First-principles data

[strained cells' levels (r²SCAN, without spin-orbit coupling)] cadmium antimonide CdSb2 in I4_122, temperature: 600, bands: hse06, carriers: holes, doping: 19: valence-band deformation potential = 1.0 eV
[strained cells' levels (r²SCAN, without spin-orbit coupling)] mercury beryllium telluride Hg3BeTe4 in I-42m, temperature: 600, bands: hse06, carriers: holes, doping: 19: valence-band deformation potential = 2.7 eV